Simulation summary

Q: What does r2SCAN+rVV10 give for CsCoTi<sub>2</sub>O<sub>6</sub> (cesium cobalt titanium oxide) (C2/m)?
A: The magnetic moment is 0.00 μB/atom.

Q: What does linear response in PBEsol give for intermetallic Pd<sub>2</sub>PtAg (Cmmm)?
A: The electron-phonon coupling λ is 0.25.

Task: estimate the r2SCAN+rVV10 result for TiMnRu4Sb2 (P4/mmm).
Answer: formation energy -0.42 eV/atom

Q: What does DFT (r2SCAN) give for PbSi<sub>3</sub>O<sub>8</sub> (Immm)?
A: The volume is 9.3 Å³/atom.

Task: estimate the DFT (PBEsol) result for zinc-blende gallium arsenide (+3% biaxial strain parallel to (111)).
Answer: lowest optical phonon at the zone centre (negative if imaginary) 247.3 cm⁻¹

Task: estimate the DFT (r2SCAN) result for NaAlVO<sub>4</sub>F (C2/c).
Answer: density 3.33 g/cm³, energy above competing phases -32 meV/atom and cohesive energy 5.64 eV/atom

Task: estimate the r2SCAN+rVV10 result for B<sub>2</sub>NP (Amm2).
Answer: formation energy -0.42 eV/atom

Task: estimate the r2SCAN+U+rVV10 result for Fe3O2Br5 (Cmcm).
Answer: largest atomic moment 3.49 μB, magnetisation 0.00 T and lead of parallel spins over the best other order -274.3 meV per magnetic atom

Task: estimate the DD-r2SCANH with spin-orbit coupling result for ordered Hf<sub>0.75</sub>Ti<sub>0.25</sub>O<sub>2</sub> (I-42m).
Answer: theoretical band gap 5.76 eV

Q: What does DFT (r2SCAN) give for SrEuMgNbO<sub>6</sub> (Cm)?
A: The magnetic moment is 0.60 μB/atom.

Task: estimate the DFT (r2SCAN) result for MoGaSb (molybdenum gallium antimonide) (P4/nmm).
Answer: magnetic moment 0.00 μB/atom

Q: What does DFT (r2SCAN) give for Pr<sub>2</sub>ScNbAs<sub>2</sub> (praseodymium scandium niobium arsenide) (P-4m2) (remark: 4f moments left out; the magnetic order is undecided)?
A: The largest atomic moment is 0.20 μB, the magnetisation is 0.10 T, the size of the spin polarisation at Fermi level is 11 % and the lead of parallel spins over the best other order is 2 meV per magnetic atom.